We ran DFT (r2SCAN) on Ca₂Pd₄AgAs₃ (P-4m2, tetragonal) and found that its CIELAB lightness L* is 76, its a* coordinate in CIELAB color space is 3, its color parameter b* is 12 and its C*_ab is 12.
When the (111) C15 SrRh₂ surface is calculated with DFT (r2SCAN), the vacuum work function is 2.36 eV.
When InSe₂O₅F (C222₁, orthorhombic) is calculated with DFT (r2SCAN), the average electron effective mass is 1.50 m_0.
We ran hybrid DFT (HSE06) on a calcium self-interstitial (Caᵢ) in calcium metagermanate perovskite (Pnma, orthorhombic) (remark: further charges may be stable) and found that its double donor level (2+/+) above E_v is 3.80 eV, its double donor level (2+/+) below E_c is 0.09 eV, its donor level (+/0) above E_v is 3.86 eV and its donor level (+/0) below E_c is 0.02 eV.
We ran r2SCAN with HSE06 band edges on a potassium self-interstitial (Kᵢ) in K₄Na₂Si₆O₁₅ (C2/c, monoclinic) (under the most favorable growth conditions for the defect) (remark: further charges may be stable) and found that its E_form (E_F at midgap) is -0.47 eV.
When a substitutional chlorine impurity at the nitrogen site (Cl_N) in a-Al₄₂.₈₆N₁₄.₂₉O₄₂.₈₆ (site average at E_F = E_v, μ values from the Cl₂ and N₂ molecules) is calculated with hybrid DFT (HSE06) (remark: this method failed its lab check in oxides; a learned potential made the glass), the defect formation enthalpy in charge state +2 is -3.58 eV.
We ran r2SCAN+rVV10 on Ni3Te2 (C2/m) and found that its width of the photon-energy range with hyperbolic dispersion is 0.00 eV and its mean ε2 over 800–2500 nm (interband only, no Drude term) is 28.
When cubic HfO₂(111) with a RuAs₂(001) overlayer, fit 2 is calculated with r2SCAN+rVV10, the ideal work of separation is 0.951 J m⁻², the shortest distance across the interface is 1.94 angstrom and the interface dipole barrier is 0.488 eV.